Task: estimate the r2SCAN+U result for CuCoO3 in R-3, rhombohedral.
Answer: energy above the ground-state hull 86 meV/atom and ρ 6.29 g/cc

Q: What does r2SCAN meta-GGA give for Li5PS4F2 in Amm2, orthorhombic?
A: The energy above the ground-state hull is 53 meV/atom, the cohesive energy of the solid is 3.79 eV atom⁻¹ and the ρ is 2.15 g/cc.

Q: What does r2SCAN+U give for BaYCuCoO5 in P4/nmm (remark: One compound that might be among its lowest competing phases, Cu5Co19O32 (structure by analogy, space group R3m, with 56 atoms in its primitive cell), went uncalculated, so the energy above the hull may be too low)?
A: The energy above the ground-state hull is 8 meV/atom.

Task: estimate the r2SCAN+rVV10 result for Cs2SeS4 in C2/m.
Answer: energy above the ground-state hull 28 meV/atom, cohesive energy of the solid 3.11 eV atom⁻¹ and ρ 3.71 g/cc

Q: What does r2SCAN+rVV10 give for C19H20INO3 in P1?
A: The energy above the ground-state hull is 180 meV/atom, the cohesive energy of the solid is 4.91 eV atom⁻¹, the ρ is 1.70 g/cc and the ΔH_f (incl. SOC) is -0.179 eV atom⁻¹.

Task: estimate the r2SCAN+rVV10 result for BaPb2Sn3Te6 in C2/m, monoclinic.
Answer: energy above the ground-state hull 37 meV/atom, cohesive energy of the solid 3.44 eV atom⁻¹, ρ 6.70 g/cc and ΔH_f (incl. SOC) -0.584 eV atom⁻¹

Task: estimate the r2SCAN+rVV10 result for Rb3Sm2TmTe6 in C2/m, monoclinic (remark: 4f levels left out).
Answer: energy above the ground-state hull 1 meV/atom and ρ 5.55 g/cc

Task: estimate the r2SCAN+U+rVV10 result for MnFe2Cl6 in Ibam, orthorhombic.
Answer: energy above the ground-state hull 86 meV/atom and ρ 3.16 g/cc

Q: What does r2SCAN meta-GGA give for trigonal silver fulminate (AgCNO) in R-3?
A: The energy above the ground-state hull is 877 meV/atom, the cohesive energy of the solid is 4.17 eV atom⁻¹ and the ρ is 3.76 g/cc.
Measurements on it find a density of 3.796 g/cm³ (trigonal, single crystal, X-ray density, X-ray diffraction).

Q: What does r2SCAN+rVV10 give for PbEu2SnTe4 in P4/mmm, tetragonal?
A: The energy above the ground-state hull is 12 meV/atom, the cohesive energy of the solid is 3.84 eV atom⁻¹, the ρ is 6.95 g/cc and the ΔH_f (incl. SOC) is -1.141 eV atom⁻¹.

Q: What does r2SCAN+rVV10 give for C12H11NO6 in P-1, triclinic?
A: The energy above the ground-state hull is 356 meV/atom, the cohesive energy of the solid is 4.96 eV atom⁻¹ and the ρ is 1.57 g/cc.

Task: estimate the r2SCAN+U result for MnTi3Sb2(PO4)6 in P1, triclinic.
Answer: energy above the ground-state hull 75 meV/atom, ρ 3.45 g/cc and ΔH_f (incl. SOC) -2.509 eV atom⁻¹

Task: estimate the r2SCAN meta-GGA result for Cs2Te2O5 in Pbca, orthorhombic.
Answer: energy above the ground-state hull 0.0 meV/atom, cohesive energy of the solid 3.69 eV atom⁻¹, ρ 5.03 g/cc and ΔH_f (incl. SOC) -1.450 eV atom⁻¹

Q: What does r2SCAN+rVV10 give for BeIn2I4 in P21?
A: The energy above the ground-state hull is 12 meV/atom, the cohesive energy of the solid is 2.71 eV atom⁻¹, the ρ is 4.90 g/cc and the ΔH_f (incl. SOC) is -0.546 eV atom⁻¹.

Task: estimate the r2SCAN+U result for PbCrF5 in C2/c.
Answer: energy above the ground-state hull 40 meV/atom, ρ 5.48 g/cc and ΔH_f (incl. SOC) -2.770 eV atom⁻¹

Task: estimate the r2SCAN+rVV10 result for Sn2OF2 in C2/m, monoclinic.
Answer: energy above the ground-state hull 83 meV/atom, cohesive energy of the solid 4.28 eV atom⁻¹, ρ 5.38 g/cc and ΔH_f (incl. SOC) -1.959 eV atom⁻¹
In experiments on Sn2OF2 (C2/m), the density is 5.11 g/cm³ (single crystal, measured density).

Task: estimate the r2SCAN meta-GGA result for Ba2CdPoO6 in Fm-3m.
Answer: energy above the ground-state hull 0.0 meV/atom, cohesive energy of the solid 4.38 eV atom⁻¹, ρ 7.38 g/cc and ΔH_f (incl. SOC) -1.866 eV atom⁻¹

Q: What does r2SCAN+U give for GaMoO3 in C2/c, monoclinic?
A: The energy above the ground-state hull is 92 meV/atom and the ρ is 5.46 g/cc.

Task: estimate the r2SCAN+rVV10 result for TlIO2Cl2 in Cmcm.
Answer: energy above the ground-state hull 117 meV/atom, cohesive energy of the solid 2.57 eV atom⁻¹, ρ 4.76 g/cc and ΔH_f (incl. SOC) -0.509 eV atom⁻¹

Task: estimate the r2SCAN+U result for V2OF5 in P1, triclinic.
Answer: energy above the ground-state hull 0.0 meV/atom and ρ 3.51 g/cc

Q: What does r2SCAN+rVV10 give for PdP4F12 in I-43m, cubic?
A: The energy above the ground-state hull is 13 meV/atom, the cohesive energy of the solid is 4.18 eV atom⁻¹ and the ρ is 2.91 g/cc.

Q: What does r2SCAN meta-GGA give for TlPu2F7 in Cmmm, orthorhombic?
A: The energy above the ground-state hull is 108 meV/atom, the cohesive energy of the solid is 5.09 eV atom⁻¹, the ρ is 6.92 g/cc and the ΔH_f (incl. SOC) is -3.577 eV atom⁻¹.

Task: estimate the r2SCAN meta-GGA result for Fr2OsO2F4 in C2/m, monoclinic.
Answer: energy above the ground-state hull 0.0 meV/atom, ρ 6.87 g/cc and ΔH_f (incl. SOC) -2.223 eV atom⁻¹

Task: estimate the r2SCAN meta-GGA result for CuHgPO4 in C2/m.
Answer: energy above the ground-state hull 21 meV/atom, cohesive energy of the solid 4.24 eV atom⁻¹, ρ 6.18 g/cc and ΔH_f (incl. SOC) -1.503 eV atom⁻¹

Task: estimate the r2SCAN meta-GGA result for MgCo2S4 in Fd-3m, cubic.
Answer: energy above the ground-state hull 71 meV/atom, cohesive energy of the solid 4.06 eV atom⁻¹ and ρ 3.87 g/cc

Q: What does r2SCAN+rVV10 give for ScTaS4 in C2/m, monoclinic?
A: The energy above the ground-state hull is 20 meV/atom, the cohesive energy of the solid is 5.67 eV atom⁻¹, the ρ is 4.62 g/cc and the ΔH_f (incl. SOC) is -1.524 eV atom⁻¹.

Task: estimate the r2SCAN+rVV10 result for AuC3NH5Cl in P2_1/m, monoclinic.
Answer: energy above the ground-state hull 301 meV/atom, cohesive energy of the solid 4.18 eV atom⁻¹, ρ 3.67 g/cc and ΔH_f (incl. SOC) -0.111 eV atom⁻¹

Q: What does r2SCAN meta-GGA give for CsRbCd2F6 in P4/mmm?
A: The energy above the ground-state hull is 0.0 meV/atom, the cohesive energy of the solid is 3.61 eV atom⁻¹ and the ρ is 5.27 g/cc.

Task: estimate the r2SCAN meta-GGA result for TmCuW2O8 in P2/c (remark: 4f levels left out).
Answer: energy above the ground-state hull 9 meV/atom, ρ 8.45 g/cc and ΔH_f (incl. SOC) -2.464 eV atom⁻¹

Task: estimate the r2SCAN+rVV10 result for CH4N4O2 in Fdd2.
Answer: energy above the ground-state hull 365 meV/atom, cohesive energy of the solid 4.08 eV atom⁻¹ and ρ 1.88 g/cc

Task: estimate the r2SCAN meta-GGA result for Ba2ErBiO6 in C2/m, monoclinic (remark: 4f levels left out).
Answer: energy above the ground-state hull 0.0 meV/atom, ρ 7.92 g/cc and ΔH_f (incl. SOC) -2.662 eV atom⁻¹

Q: What does r2SCAN meta-GGA give for Pb2O3 in Pmn21?
A: The energy above the ground-state hull is 93 meV/atom, the cohesive energy of the solid is 3.84 eV atom⁻¹, the ρ is 10.49 g/cc and the ΔH_f (incl. SOC) is -0.903 eV atom⁻¹.
When Pb2O3 (P21/c) is measured, the density is 10.05 g/cm³ (298 K) and the formation enthalpy is -491.7 kJ/mol (298 K).